TaNb$_{2}$Sn in Ama2, orthorhombic
functional: r²SCAN
unit-cell volume: 297.8 Å³
number of formula units Z: 4

HgAl$_{2}$Te$_{2}$Cl$_{4}$ in P2$_{1}$, monoclinic
functional: r2SCAN+D4
unit-cell volume: 539.1 Å³
number of atoms in the cell: 18

Na$_{6}$SiO$_{4}$(O$_{2}$)$_{2}$ in P2$_{1}$/m, monoclinic
functional: r²SCAN
unit-cell volume: 408.6 Å³
number of atoms in the cell: 30
volume per atom: 13.62 Å³

Ga6AlAs7 in I-4m2
functional: GGA-PBEsol
unit-cell volume (Z = 2): 635.3 Å³
volume per atom: 22.69 Å³

KLiSeO$_{4}$ in Imm2, orthorhombic
functional: r2SCAN+D3(BJ)-ATM
unit-cell volume: 255.2 Å³
number of formula units Z: 2

Re$_{2}$V$_{2}$S$_{7}$Se in Pm, monoclinic
functional: PBE+D3(BJ)
unit-cell volume: 200.3 Å³
number of formula units Z: 1

HfGe in Fm-3m
functional: r²SCAN
unit-cell volume: 159.0 Å³
number of formula units Z: 4

TaMo$_{3}$ in Immm, orthorhombic
functional: EAM (force field)
unit-cell volume: 257.7 Å³
number of atoms in the cell: 16
volume per atom: 16.11 Å³

Na$_{2}$LaNdSe$_{4}$ in P2/m, monoclinic
functional: r2SCAN+rVV10
unit-cell volume: 219.6 Å³
number of formula units Z: 1
volume per atom: 27.45 Å³

BaPtInSn$_{2}$ in Imm2, orthorhombic
functional: PET-OMAD-S (machine-learned potential)
unit-cell volume (10 atoms): 263.6 Å³

PbGe3 in P-4m2
functional: GGA-PBEsol
unit-cell volume (Z = 1): 107.9 Å³
volume per atom: 26.97 Å³

Y$_{3}$PdZn$_{3}$Si$_{2}$ in P$\bar{6}$2m, hexagonal
functional: GGA-PBEsol
unit-cell volume: 167.2 Å³
number of formula units Z: 1